First-principles data

## Pm-3m cobalt aluminide (110) on top of Pnma yttrium scandate (001)
r²SCAN+rVV10 results
minimum atom–atom distance between film and substrate: 1.82 Å
potential step due to the interface dipole: 1.36 eV

## P-62m tantalum nitride (11-20) on top of Fm-3m germanium telluride (100)
r²SCAN+rVV10 results
minimum atom–atom distance between film and substrate: 1.99 Å

## R32 nickel subsulfide (01-12) on top of R-3m RbLaO2 (10-14)
r²SCAN+rVV10 results
minimum atom–atom distance between film and substrate: 1.85 Å
potential step due to the interface dipole: 3.09 eV

## R-3m PtCoO2(0001) on I41/a CaZnF4(112)
r²SCAN+rVV10 results
minimum atom–atom distance between film and substrate: 2.01 Å
potential step due to the interface dipole: 0.409 eV

## P63/mmc chromium aluminum carbide (10-10) on top of I-42d zinc germanium arsenide (101)
r²SCAN+rVV10 results
minimum atom–atom distance between film and substrate: 2.09 Å
potential step due to the interface dipole: -0.17 eV

## Fm-3m gold (111) on top of Pm-3m K3OI (100)
r²SCAN+rVV10 results
minimum atom–atom distance between film and substrate: 2.22 Å
potential step due to the interface dipole: 3.26 eV

## Pm-3m ErMg (100) on top of Pa-3 platinum diphosphide (100)
r²SCAN+rVV10 results
minimum atom–atom distance between film and substrate: 2.57 Å
potential step due to the interface dipole: -2.33 eV

## F-43m InP(100) on P4/nmm SnO(001)
r²SCAN+rVV10 results
minimum atom–atom distance between film and substrate: 2.40 Å

## Fm-3m tantalum nitride (100) on top of I4/mmm Ba2ZrO4 (001), lattice match 2
r²SCAN+rVV10 results
minimum atom–atom distance between film and substrate: 1.99 Å
potential step due to the interface dipole: 2.70 eV

## I-42d zinc silicon arsenide (100) on top of P-4m2 AlGaAs2 (001) [zincblende (100)], lattice match 4
r²SCAN+rVV10 results
d_min across the interface: 2.41 Å
interface dipole barrier: -0.21 eV

## P3221 silica (01-11) on top of Pmc21 ScAlN2 (010) [wurtzite (10-10)], lattice match 3
r²SCAN+rVV10 results
minimum atom–atom distance between film and substrate: 1.72 Å

## P63/mmc cadmium (0001) on top of Ia-3 yttrium oxide (110)
r²SCAN+rVV10 results
minimum atom–atom distance between film and substrate: 2.30 Å
potential step due to the interface dipole: 1.62 eV

## Imma BaAg2(011) on I-4 Cu2ZnGeTe4(100)
r²SCAN+rVV10 results
minimum atom–atom distance between film and substrate: 2.65 Å
potential step due to the interface dipole: -2.33 eV

## I4/mcm cobalt distannide (110) on top of P4/nmm bismuth oxyfluoride (001)
r²SCAN+rVV10 results
minimum atom–atom distance between film and substrate: 2.35 Å
potential step due to the interface dipole: 0.66 eV

## R-3m SrSn2As2(0001) on Pnma NdRhO3(011)
r²SCAN+rVV10 results
minimum atom–atom distance between film and substrate: 2.03 Å
potential step due to the interface dipole: 0.05 eV

## Pa-3 CuS2(100) on Cmcm AgCuS(010)
r²SCAN+rVV10 results
minimum atom–atom distance between film and substrate: 2.18 Å
potential step due to the interface dipole: -0.17 eV